| Compound | Symmetry | Theory | Result |
|---|---|---|---|
| Mg8Pt2Si | Immm | r2SCAN | mean Bader basin volume (Mg) 6.8 Å³; mean Bader basin volume (Pt) 51.3 Å³; mean Bader basin volume (Si) 45.7 Å³ |
| Au2Ba6NiPd | R3 | r2SCAN | mean Bader basin volume (Ba) 38.4 Å³; mean Bader basin volume (Ni) 41.1 Å³; mean Bader basin volume (Pd) 45.0 Å³; mean Bader basin volume (Au) 48.5 Å³ |
| C6H6N4O3Pb | P2_1/c | r²SCAN+rVV10 | mean Bader basin volume (Pb) 21.3 Å³; mean Bader basin volume (C) 8.9 Å³; mean Bader basin volume (O) 14.8 Å³; mean Bader basin volume (N) 13.9 Å³; mean Bader basin volume (H) 4.4 Å³ |
| C3H3LiMnO6 | P213 | r²SCAN+U+rVV10 | mean Bader basin volume (Li) 3.0 Å³; mean Bader basin volume (Mn) 10.2 Å³; mean Bader basin volume (H) 7.9 Å³; mean Bader basin volume (C) 6.5 Å³; mean Bader basin volume (O) 15.9 Å³ |
| Ac2InNaTe4 | P2/m | r²SCAN+rVV10 | mean Bader basin volume (Na) 11.2 Å³; mean Bader basin volume (In) 30.2 Å³; mean Bader basin volume (Ac) 27.7 Å³; mean Bader basin volume (Te) 51.7 Å³ |
| C10H6Br2Cl2CuI2N2 | C2/c | r²SCAN+rVV10 | mean Bader basin volume (Cu) 12.2 Å³; mean Bader basin volume (C) 10.5 Å³; mean Bader basin volume (N) 12.4 Å³; mean Bader basin volume (H) 5.8 Å³; mean Bader basin volume (I) 43.2 Å³; mean Bader basin volume (Br) 35.0 Å³ |
| CuO14S2Te2Y2 | P-1 | r2SCAN | mean Bader basin volume (Y) 12.3 Å³; mean Bader basin volume (Cu) 8.9 Å³; mean Bader basin volume (Te) 17.9 Å³; mean Bader basin volume (S) 3.5 Å³; mean Bader basin volume (O) 14.6 Å³ |
| PrZn11 | I4_1/amd | r2SCAN | mean Bader basin volume (Pr) 21.3 Å³; mean Bader basin volume (Zn) 15.0 Å³ |